First-principles data

formula & space group & functional & remark & result \\
\hline
orthorhombic Mn$_2$CoNi & #47 & PBEsol & not the ground state & net magnetic moment 2.43 μB/formula unit \\
orthorhombic tantalum oxytribromide & #71 & HSE06+D3 & - & total magnetic moment 0.00 μB per formula unit \\
hexagonal LiLa$_4$Y & #194 & r2SCAN & - & total magnetic moment 0.00 μB per formula unit \\
cubic TaRuNi$_4$ & #216 & AM05 & another spin order may be lower & total magnetic moment per formula unit 0.95 μB \\
cubic Sn$_6$GeO$_8$ & #216 & r2SCAN & - & net moment per formula unit 0.00 μB \\
Ni5Rh5Ir2 & C2/m & r2SCAN & - & net magnetic moment per formula unit 5.78 μB \\
tetragonal RbSbV$_2$O$_6$ & #121 & rSCAN & another spin order may be lower & total magnetic moment 2.0 μB per formula unit \\
monoclinic CdAu$_2$SnTe$_2$Se$_2$ & #5 & r²SCAN+rVV10 & - & net magnetic moment 0.00 μB per formula unit \\
PbFCl-type bismuth oxybromide & - & rev-vdW-DF2 & - & net magnetic moment 0.00 μB/formula unit \\
hexagonal Rb$_2$KAg$_9$Au$_6$ & #191 & r2SCAN & - & magnetic moment 0.00 μB per formula unit \\
hexagonal Zr$_7$Ti$_2$O$_9$ & #189 & r²SCAN+U & - & net moment per formula unit 0.00 μB \\
Ni5Ge & Cmmm & PBEsol+SOC & - & total magnetic moment 0.61 μB/formula unit \\
MnTiO4 & I41md & r2SCAN & - & total spin moment 0.00 μB per formula unit \\
monoclinic Ni$_2$Co$_3$Pd$_2$ & #12 & HSE12s & - & magnetic moment per formula unit 8.69 μB \\
α-silver antimony sulfide & #15 & r²SCAN+rVV10 & - & magnetic moment 0.00 μB/formula unit \\
triclinic LaTi$_7$O$_{12}$ & #1 & r²SCAN+U & - & net magnetic moment 7.0 μB per formula unit \\
monoclinic Mn$_3$Nb$_8$O$_{16}$ & #8 & r2SCAN & - & net magnetic moment per formula unit 0.00 μB \\
monoclinic CuMnGaS$_3$ & #8 & r2SCAN & - & total magnetic moment 0.00 μB per formula unit \\
K4NaPu3O8 & R-3m, rhombohedral & r2SCAN & - & magnetic moment 13.00 μB per formula unit \\
monoclinic Si$_3$As$_2$Se$_3$ & #4 & r²SCAN+rVV10 & - & total spin moment per formula unit 0.00 μB \\
VRuIrGa & F-43m & PBEsol & - & net moment per formula unit 0.97 μB \\
trigonal AgYSe$_2$ & #164 & r²SCAN+rVV10 & - & net magnetic moment per formula unit 0.00 μB \\
tetragonal In$_2$MnTiTe$_4$ & #121 & PBEsol & - & magnetic moment 0.00 μB/formula unit \\
cubic calcium chloride & #225 & r²SCANh & - & magnetic moment per formula unit 0.00 μB \\